Simulation summary

BLYP run on Mg5ZnSe3Te3 (P3m1), +1.5% biaxial strain in the (11-20) plane, other dimensions held finished: electron effective mass = 0.16 mₑ
LDA run on neon (Fm3̄m), 4.5 GPa finished: electron effective mass = 0.71 mₑ; vs measured: Ne (solid, Fm-3m) at ambient pressure: electron mass 0.5 m_e (from Wannier series of CH3I impurity, impurity exciton spectra)
r2SCAN+rVV10 run on Ge1 K2 S4 Zn1 (I4̄) finished: electron effective mass = 0.48 mₑ
r²SCAN run on Cl2 F1 Na1 (P4/mmm) finished: electron effective mass = 0.56 mₑ
r²SCAN run on barium aluminum thorium oxide Ba₃Al₂ThO₈ (P3̄m1) finished: electron effective mass = 0.50 mₑ
r2SCAN+U run on Ce1 Cl4 La3 O4 (Pmm2) finished: electron effective mass = 2.00 mₑ
r²SCAN run on rubidium barium plutonium oxide Rb₄BaPu₃O₁₂ (Im3̄m) finished: electron effective mass = 3.40 mₑ
r²SCAN run on cesium copper aluminum fluoride Cs₂CuAl₃F₁₂ (R3̄m) finished: electron effective mass = 0.54 mₑ
LDA run on ordered AgCd₀.₅Zn₁.₅GaS₄ (P1), 4 GPa finished: electron effective mass = 0.15 mₑ
r²SCAN run on zinc gallium vanadium oxide Zn₂GaV₃O₁₁ (P1̄) finished: electron effective mass = 9.60 mₑ
r²SCAN run on hafnium zirconium platinum antimonide Hf₂ZrPt₄Sb₄ (I4̄2m) finished: electron effective mass = 0.81 mₑ
r2SCAN+rVV10 run on CeSc2I6 (C2/m) finished: electron effective mass = 2.00 mₑ
AM05 run on Al2 As4 Be1 Si1 (I4̄2m) finished: electron effective mass = 0.34 mₑ
r2SCAN+U+rVV10 run on cesium silver molybdenum chloride CsAgMoCl₆ (P312) finished: electron effective mass = 1.60 mₑ
r²SCAN run on Nb3Sb3O13 (Cm) finished: electron effective mass = 2.70 mₑ
r2SCAN+U run on chromium protactinium tantalum oxide CrPaTaO₆ (C2/c) finished: electron effective mass = 9.10 mₑ